First-principles data

compound  space group  theory  result
rock-salt rubidium fluoride  -  PBE+SOC  unit cell volume 187.3 Å³; number of formula units Z 4; volume per atom 23.41 Å³
MgTlBi  F-43m  HSEsol  unit cell volume 348.9 Å³; number of atoms in the cell 12
Cs2CaBr4  Pbam  r2SCAN+rVV10  unit cell volume (14 atoms) 556.2 Å³
Fr4CdNi3F12  R-3m  r2SCAN+U  unit cell volume (hexagonal axes) 1038 Å³; number of formula units Z 3; volume per atom 17.30 Å³